DFT results

Crystal, Symmetry, Case, Functional, Remark, Result, experiment
ScMg₂Pd₅ intermetallic, "I4/mmm, tetragonal", -, DFT (r2SCAN), -, convex hull distance ΔE_hull 33 meV atom⁻¹; atomization energy per atom 4.25 eV/atom; electronic density of states at the Fermi level N(EF) 0.32 per eV per atom; unenhanced Sommerfeld coefficient γ 5.92 mJ/(mol K²); density ρ 8.29 g/cm^3, -
Hf₄SnC₃ (hafnium tin carbide), "P6₃/mmc, hexagonal", element: Hf, "a learned potential, harmonic, at constant volume, without any electrons' part, on a structure that the potential relaxed and DFT didn't", -, harmonic heat capacity at 298 K by a learned potential 160.0 J/(mol K), -
NiMnIn₂O₆ (nickel manganese indium oxide), "P2₁/c, monoclinic", -, r²SCAN+U, -, heat capacity at constant volume (50 K) 26 J/(mol K); heat capacity at constant volume (100 K) 74 J/(mol K); heat capacity at constant volume (200 K) 150 J/(mol K); heat capacity at constant volume (298 K) 191 J/(mol K); heat capacity at constant volume (600 K) 232 J/(mol K); heat capacity at constant volume (1000 K) 243 J/(mol K), -
Y2AgO4, I4/mmm, -, DFT (r2SCAN), -, convex hull distance ΔE_hull 121 meV atom⁻¹; atomization energy per atom 5.91 eV/atom; electronic density of states at the Fermi level N(EF) 0.07 per eV per atom; unenhanced Sommerfeld coefficient γ 1.19 mJ/(mol K²); density ρ 6.25 g/cm^3, -
Sb1 Se4 Si1, "C2/m, monoclinic", -, "PET-MAD, harmonic, on a structure that the potential relaxed and DFT didn't", -, "first phononic band gap edge ratio from a machine-learned interatomic potential (upper/lower, 1 when there is no gap) 1.21; ZPE (MLIP) 30.5 meV atom⁻¹; MLIP vibrational entropy S_vib at 298 K 228.6 J/(mol K)", -
PdSn₃(s), -, -, DFT (r2SCAN), -, (V_compound − V_elements)/V_elements -5.93 %; enthalpy of formation -115.96 kJ/mol; formation energy relative to competing phases 5.44 kJ/mol; modulus of elasticity 82.800 GPa; bulk modulus B 73.3 GPa; modulus of rigidity 31.5 GPa, -
TaV5Ga6, P2/m, -, DFT (r2SCAN), -, convex hull distance ΔE_hull 53 meV atom⁻¹; atomization energy per atom 4.29 eV/atom; electronic density of states at the Fermi level N(EF) 0.49 per eV per atom; unenhanced Sommerfeld coefficient γ 13.8 mJ/(mol K²); density ρ 8.06 g/cm^3; formation enthalpy with spin-orbit coupling -0.257 eV/atom, -
"amorphous silicon boron phosphorus oxide (B/(Si+B+P) = 0.24, P/(Si+B+P) = 0.05)", -, -, r²SCAN+rVV10, a learned potential made the glass; the cells have voids, S_vib(300 K) 1.67 k_B per atom; zero-point vibrational energy 111 meV atom⁻¹, -
MoRh2Ga, I4/mmm, -, PBEsol+DMFT, -, Sommerfeld coefficient γ 11.344 mJ/(mol K²), -
Ca₃Al₅ intermetallic, "P6₃/mmc, hexagonal", -, DFT (r2SCAN), -, convex hull distance ΔE_hull 25 meV atom⁻¹; atomization energy per atom 3.35 eV/atom; electronic density of states at the Fermi level N(EF) 0.31 per eV per atom; unenhanced Sommerfeld coefficient γ 5.92 mJ/(mol K²); density ρ 2.26 g/cm^3, -
YHf₄S₈ (yttrium hafnium sulfide), "R3̄m, rhombohedral", -, DFT (r2SCAN), -, convex hull distance ΔE_hull 0.0 meV atom⁻¹; atomization energy per atom 6.00 eV/atom; electronic density of states at the Fermi level N(EF) 0.28 per eV per atom; unenhanced Sommerfeld coefficient γ 8.7 mJ/(mol K²); density ρ 6.12 g/cm^3; formation enthalpy with spin-orbit coupling -1.903 eV/atom, -
TaNiGe (tantalum nickel germanide), "P4/nmm, tetragonal", -, PBEsol+DMFT, -, Sommerfeld coefficient γ 6.303 mJ/(mol K²), -
NdNi₁₂B₆ (neodymium nickel boride), "Cmc2₁, orthorhombic", -, DFT (r2SCAN), -, convex hull distance ΔE_hull 0.0 meV atom⁻¹; electronic density of states at the Fermi level N(EF) 0.45 per eV per atom; unenhanced Sommerfeld coefficient γ 20.1 mJ/(mol K²); density ρ 7.94 g/cm^3, -
Ru₂Al₃ intermetallic, "Fmmm, orthorhombic", -, PBEsol+DMFT, -, Sommerfeld coefficient γ 3.100 mJ/(mol K²), -
Ba₂Mg₆Al intermetallic, "C2/m, monoclinic", -, DFT (r2SCAN), -, convex hull distance ΔE_hull 79 meV atom⁻¹; atomization energy per atom 2.03 eV/atom; electronic density of states at the Fermi level N(EF) 0.58 per eV per atom; unenhanced Sommerfeld coefficient γ 12.24 mJ/(mol K²); density ρ 2.78 g/cm^3, -
La2RuZn4, P4/nmm, -, PBEsol+DMFT, -, Sommerfeld coefficient γ 4.991 mJ/(mol K²), -
Rh₂ZrSb (rhodium zirconium antimonide), "P6₃/mmc, hexagonal", -, DFT (r2SCAN), -, convex hull distance ΔE_hull 112 meV atom⁻¹; atomization energy per atom 5.60 eV/atom; electronic density of states at the Fermi level N(EF) 0.55 per eV per atom; unenhanced Sommerfeld coefficient γ 5.16 mJ/(mol K²); density ρ 9.74 g/cm^3; formation enthalpy with spin-orbit coupling -0.820 eV/atom, -
LaMg₂Zn₂In₂ intermetallic, "R3̄m, rhombohedral", -, DFT (r2SCAN), -, convex hull distance ΔE_hull 36 meV atom⁻¹; atomization energy per atom 2.51 eV/atom; electronic density of states at the Fermi level N(EF) 0.24 per eV per atom; unenhanced Sommerfeld coefficient γ 3.99 mJ/(mol K²); density ρ 5.55 g/cm^3, -
BaSr₉Ca₄ intermetallic, "P6₃/mmc, hexagonal", -, DFT (r2SCAN), -, convex hull distance ΔE_hull 73 meV atom⁻¹; atomization energy per atom 1.83 eV/atom; electronic density of states at the Fermi level N(EF) 0.88 per eV per atom; unenhanced Sommerfeld coefficient γ 29.1 mJ/(mol K²); density ρ 2.38 g/cm^3, -
TbNiAl₄ intermetallic, "Cmcm, orthorhombic", -, DFT (r2SCAN), -, convex hull distance ΔE_hull 0.0 meV atom⁻¹; electronic density of states at the Fermi level N(EF) 0.33 per eV per atom; unenhanced Sommerfeld coefficient γ 4.62 mJ/(mol K²); density ρ 5.28 g/cm^3, -
Ag2 Ge1 O3, "P2₁2₁2₁, orthorhombic", -, DFT (r2SCAN), -, heat capacity at constant volume (50 K) 40.2 J/(mol K); heat capacity at constant volume (100 K) 70.8 J/(mol K); heat capacity at constant volume (200 K) 103.8 J/(mol K); heat capacity at constant volume (298 K) 120.6 J/(mol K); heat capacity at constant volume (600 K) 140.4 J/(mol K); heat capacity at constant volume (1000 K) 145.8 J/(mol K), -
CoIrAl2, P4/mmm, 1 + 1 superlattice, PBEsol+DMFT, -, Sommerfeld coefficient γ 5.296 mJ/(mol K²), -
In12Ga6Bi, P-1, -, DFT (r2SCAN), -, atomization energy per atom 2.49 eV/atom; electronic density of states at the Fermi level N(EF) 0.40 per eV per atom; unenhanced Sommerfeld coefficient γ 18.1 mJ/(mol K²); density ρ 6.94 g/cm^3; formation enthalpy with spin-orbit coupling 0.042 eV/atom, -
B20 MnSi, -, -1% biaxial strain in the (110) plane, PBEsol+DMFT, -, Sommerfeld coefficient γ 10.552 mJ/(mol K²), unstrained MnSi (P213): Sommerfeld coefficient = 36.4 mJ/(mol K²) (heat capacity)